Calculated properties

Compound  Space group  Theory  Remark  Result
B20 SnRh  -  HSE06 + spin-orbit coupling  -  undoped Seebeck coefficient with scattering by density of states (300 K) -11 μV/K; undoped Seebeck coefficient with scattering by density of states (600 K) -32 μV/K; undoped Seebeck coefficient with scattering by density of states (900 K) -42 μV/K
Au2SeS  Cm  HSE06 + spin-orbit coupling  -  undoped Seebeck coefficient with scattering by density of states (300 K) -571 μV/K; undoped Seebeck coefficient with scattering by density of states (600 K) -343 μV/K; undoped Seebeck coefficient with scattering by density of states (900 K) -260 μV/K
stannite CdCu2GeTe4  -  HSE06 + spin-orbit coupling  -  undoped Seebeck coefficient with scattering by density of states (300 K) -437 μV/K; undoped Seebeck coefficient with scattering by density of states (600 K) -256 μV/K; undoped Seebeck coefficient with scattering by density of states (900 K) -174 μV/K
Cu2GeS3  Imm2, no. 44  HSE06 + spin-orbit coupling  -  undoped Seebeck coefficient with scattering by density of states (600 K) -400 μV/K; undoped Seebeck coefficient with scattering by density of states (900 K) -266 μV/K
NaCl-type DyP  -  DFT-HSE06  -  undoped Seebeck coefficient with scattering by density of states (300 K) -6 μV/K; undoped Seebeck coefficient with scattering by density of states (600 K) -11 μV/K; undoped Seebeck coefficient with scattering by density of states (900 K) -15 μV/K
Ti2InC  P63/mmc  HSE06 + spin-orbit coupling  -  undoped Seebeck coefficient with scattering by density of states (900 K) 12 μV/K
Rh2CaO4  Fd-3m, no. 227  r²SCAN + spin-orbit coupling  The undoped crystal's own electrons and holes change the coefficient by 10 μV/K or more up to 10¹⁸ per cm³ at 900 K, and the second set's often at heavier doping and lower temperature too. Those values hang on the gap, and on giving electrons and holes the same relaxation time. r2SCAN usually makes a gap too narrow. HSE06 gives these bands a gap of 3.12 eV  undoped Seebeck coefficient with scattering by density of states (900 K) -836 μV/K
HgTe  F-43m, no. 216  HSE06 + spin-orbit coupling  -  undoped Seebeck coefficient with scattering by density of states (300 K) -75 μV/K; undoped Seebeck coefficient with scattering by density of states (600 K) -66 μV/K; undoped Seebeck coefficient with scattering by density of states (900 K) -60 μV/K
ZnNdSbO  P4/nmm, no. 129  DFT-HSE06  -  undoped Seebeck coefficient with scattering by density of states (600 K) -651 μV/K; undoped Seebeck coefficient with scattering by density of states (900 K) -414 μV/K
HfGeSe  P4/nmm, no. 129  HSE06 + spin-orbit coupling  -  undoped Seebeck coefficient with scattering by density of states (600 K) 27 μV/K
SiSe  Cmc21, no. 36  r²SCAN + spin-orbit coupling  The undoped crystal's own electrons and holes change the coefficient by 10 μV/K or more up to 10¹⁸ per cm³ at 600 K and up to 10¹⁹ at 900 K, and the second set's often at heavier doping and lower temperature too. Those values, of which some even have their sign reversed, hang on the gap, and on giving electrons and holes the same relaxation time. r2SCAN usually makes a gap too narrow. HSE06 gives these bands a gap of 1.01 eV  undoped Seebeck coefficient with scattering by density of states (300 K) -864 μV/K; undoped Seebeck coefficient with scattering by density of states (600 K) -406 μV/K; undoped Seebeck coefficient with scattering by density of states (900 K) -266 μV/K
InSb2Se  C2/m, no. 12  HSE06 + spin-orbit coupling  -  undoped Seebeck coefficient with scattering by density of states (300 K) -171 μV/K; undoped Seebeck coefficient with scattering by density of states (600 K) -47 μV/K; undoped Seebeck coefficient with scattering by density of states (900 K) 19 μV/K